Ag$_{5}$(AsO$_{4}$)Se (No. 129) was studied in r²SCAN, where its electronic permittivity equals 6.57, its ionic permittivity equals 7.47, its refractive index equals 2.56, its birefringence equals 0.211, its reflectance below the gap equals 0.192 and its electronic polarisability equals 27.9 Å³ per formula unit. Within r2SCAN+rVV10 and HSE06, K2MnSe2 (Ibam) is found to have an electronic permittivity of 3.81, an ionic permittivity of 3.08, a refractive index of 1.95, a birefringence of 0.158, a reflectance below the gap of 0.104 and an electronic polarisability of 17.0 Å³ per formula unit. In$_{4}$AsP$_{3}$ (No. 38) was studied in HSE06, where its electronic permittivity equals 9.61, its refractive index equals 3.10, its birefringence equals 0.003, its reflectance below the gap equals 0.262 and its electronic polarisability equals 37.0 Å³ per formula unit. Within HSE06, SmOF (No. 62) is found to have an electronic permittivity of 3.38, a refractive index of 1.84, a birefringence of 0.009, a reflectance below the gap of 0.087 and an electronic polarisability of 4.19 Å³ per formula unit. In the lab, SmOF (phase not stated) shows a refractive index of 1.82 (at 589 nm).